compound	functional	shortest distance across [Å]
cubic SiC2N4(111)/orthorhombic Sr2Ge(010) stack	r²SCAN+rVV10	2.29